DFT results

## orthorhombic AlAsS4 (I222)
r2SCAN and r2SCAN+rVV10 results
remark: signs depend on the cell's orientation
electronic term of the EO tensor element r41: -2.86 pm/V
electronic term of the EO tensor element r52: -2.03 pm/V
electronic term of the EO tensor element r63: -2.22 pm/V

## Rb2Bi2(SeO3)3F2 (Cm)
r²SCAN results
remark: signs depend on the cell's orientation
electronic term of the EO tensor element r62: -0.66 pm/V
electronic term of the EO tensor element r42: 0.46 pm/V
electronic term of the EO tensor element r23: 0.42 pm/V
electronic term of the EO tensor element r21: -0.57 pm/V
electronic term of the EO tensor element r53: -0.51 pm/V
electronic term of the EO tensor element r31: -0.54 pm/V

## sulvanite-type copper tantalum sulfide
r²SCAN results
remark: signs depend on the cell's orientation
electronic term of the EO tensor element r41: 0.79 pm/V

## orthorhombic GaAlP2S8 (P222)
r2SCAN and r2SCAN+rVV10 results
remark: signs depend on the cell's orientation
electronic term of the EO tensor element r52: 0.18 pm/V
electronic term of the EO tensor element r41: 0.17 pm/V
electronic term of the EO tensor element r63: 0.15 pm/V

## monoclinic BaAg2SnSe2S2 (C2)
r2SCAN and r2SCAN+rVV10 results
remark: signs depend on the cell's orientation
electronic term of the EO tensor element r43: -1.39 pm/V
electronic term of the EO tensor element r32: -1.40 pm/V
electronic term of the EO tensor element r12: 0.85 pm/V
electronic term of the EO tensor element r61: 0.80 pm/V
electronic term of the EO tensor element r63: 0.01 pm/V
electronic term of the EO tensor element r41: 0.22 pm/V

## hexagonal barium bromide (P-62m)
r2SCAN and r2SCAN+rVV10 results
remark: signs depend on the cell's orientation
electronic term of the EO tensor element r11: 0.26 pm/V